O<sub>7</sub>Sc<sub>2</sub>V<sub>2</sub> (#2) by r2SCAN+U => energy above hull 17 meV/atom, density 3.60 g/cm³